- Ca2AuGa3 in Fmmm: r2SCAN E<sub>hull</sub> 26 meV per atom, E<sub>coh</sub> per atom 3.35 eV atom⁻¹, D(E<sub>F</sub>) 0.41 per eV per atom, band value of the electronic specific heat coefficient 5.82 mJ/(mol K²), theoretical density 6.23 g/cm3, E<sub>form</sub> (SOC) -0.672 eV atom⁻¹
- Sc<sub>7</sub>In in Fm-3m, cubic: r2SCAN E<sub>hull</sub> 99 meV per atom, E<sub>coh</sub> per atom 3.92 eV atom⁻¹, D(E<sub>F</sub>) 0.83 per eV per atom, band value of the electronic specific heat coefficient 15.68 mJ/(mol K²), theoretical density 3.68 g/cm3
- Rb2CdPuO6 in Fm-3m: r2SCAN E<sub>hull</sub> 64 meV per atom, E<sub>coh</sub> per atom 4.20 eV atom⁻¹, D(E<sub>F</sub>) 0.35 per eV per atom, band value of the electronic specific heat coefficient 8.3 mJ/(mol K²), theoretical density 6.72 g/cm3, E<sub>form</sub> (SOC) -1.996 eV atom⁻¹
- Hf<sub>2</sub>CrPt in P4/mmm, tetragonal: r2SCAN E<sub>hull</sub> 126 meV per atom, E<sub>coh</sub> per atom 5.98 eV atom⁻¹, D(E<sub>F</sub>) 0.63 per eV per atom, band value of the electronic specific heat coefficient 5.92 mJ/(mol K²), theoretical density 14.54 g/cm3, E<sub>form</sub> (SOC) -0.509 eV atom⁻¹
- CrIrPt<sub>2</sub> in P4/mmm, tetragonal: r2SCAN E<sub>hull</sub> 67 meV per atom, E<sub>coh</sub> per atom 5.74 eV atom⁻¹, D(E<sub>F</sub>) 1.06 per eV per atom, band value of the electronic specific heat coefficient 9.96 mJ/(mol K²), theoretical density 18.27 g/cm3, E<sub>form</sub> (SOC) -0.241 eV atom⁻¹
- Sr<sub>2</sub>MgCu<sub>2</sub>Zn in Ibam, orthorhombic: r2SCAN E<sub>hull</sub> 76 meV per atom, E<sub>coh</sub> per atom 2.49 eV atom⁻¹, D(E<sub>F</sub>) 0.56 per eV per atom, band value of the electronic specific heat coefficient 7.92 mJ/(mol K²), theoretical density 4.37 g/cm3
- MgTi<sub>2</sub> in Cmcm, orthorhombic: r2SCAN E<sub>hull</sub> 71 meV per atom, E<sub>coh</sub> per atom 3.62 eV atom⁻¹, D(E<sub>F</sub>) 0.44 per eV per atom, band value of the electronic specific heat coefficient 3.12 mJ/(mol K²), theoretical density 3.53 g/cm3
- CeMg<sub>2</sub>Ag<sub>4</sub> in I4/mmm, tetragonal: r2SCAN E<sub>hull</sub> 0.0 meV per atom, E<sub>coh</sub> per atom 2.93 eV atom⁻¹, D(E<sub>F</sub>) 0.57 per eV per atom, band value of the electronic specific heat coefficient 9.38 mJ/(mol K²), theoretical density 7.16 g/cm3
- Sc<sub>2</sub>CSb in R-3m, rhombohedral: r2SCAN E<sub>hull</sub> 18 meV per atom, E<sub>coh</sub> per atom 5.41 eV atom⁻¹, D(E<sub>F</sub>) 0.27 per eV per atom, band value of the electronic specific heat coefficient 2.52 mJ/(mol K²), theoretical density 5.14 g/cm3, E<sub>form</sub> (SOC) -0.859 eV atom⁻¹
- Zr<sub>2</sub>SnN in P6<sub>3</sub>/mmc, hexagonal: r2SCAN E<sub>hull</sub> 54 meV per atom, E<sub>coh</sub> per atom 6.08 eV atom⁻¹, D(E<sub>F</sub>) 0.42 per eV per atom, band value of the electronic specific heat coefficient 3.96 mJ/(mol K²), theoretical density 7.56 g/cm3, E<sub>form</sub> (SOC) -1.221 eV atom⁻¹
- ScHfN in P3m1: r2SCAN E<sub>hull</sub> 109 meV per atom, E<sub>coh</sub> per atom 6.42 eV atom⁻¹, D(E<sub>F</sub>) 0.46 per eV per atom, band value of the electronic specific heat coefficient 3.27 mJ/(mol K²), theoretical density 8.36 g/cm3, E<sub>form</sub> (SOC) -1.359 eV atom⁻¹
- MgNiPt<sub>2</sub> in P4/mmm, tetragonal: r2SCAN E<sub>hull</sub> 72 meV per atom, E<sub>coh</sub> per atom 4.90 eV atom⁻¹, D(E<sub>F</sub>) 0.51 per eV per atom, band value of the electronic specific heat coefficient 4.80 mJ/(mol K²), theoretical density 13.98 g/cm3, E<sub>form</sub> (SOC) -0.443 eV atom⁻¹
- HfZrRhCu in Amm2, orthorhombic: r2SCAN E<sub>hull</sub> 34 meV per atom, E<sub>coh</sub> per atom 5.87 eV atom⁻¹, D(E<sub>F</sub>) 0.82 per eV per atom, band value of the electronic specific heat coefficient 7.76 mJ/(mol K²), theoretical density 10.29 g/cm3, E<sub>form</sub> (SOC) -0.524 eV atom⁻¹
- Cu7Ag in Cmmm: r2SCAN E<sub>hull</sub> 64 meV per atom, E<sub>coh</sub> per atom 3.70 eV atom⁻¹, D(E<sub>F</sub>) 0.28 per eV per atom, band value of the electronic specific heat coefficient 5.28 mJ/(mol K²), theoretical density 9.39 g/cm3
- PtCuGa4 in P4/mmm: r2SCAN E<sub>hull</sub> 0.0 meV per atom, E<sub>coh</sub> per atom 3.85 eV atom⁻¹, D(E<sub>F</sub>) 0.33 per eV per atom, band value of the electronic specific heat coefficient 4.68 mJ/(mol K²), theoretical density 8.90 g/cm3, E<sub>form</sub> (SOC) -0.360 eV atom⁻¹
- Hf2Ti2Nb3 in R-3m: r2SCAN E<sub>hull</sub> 83 meV per atom, E<sub>coh</sub> per atom 5.84 eV atom⁻¹, D(E<sub>F</sub>) 1.25 per eV per atom, band value of the electronic specific heat coefficient 20.65 mJ/(mol K²), theoretical density 9.09 g/cm3, E<sub>form</sub> (SOC) 0.070 eV atom⁻¹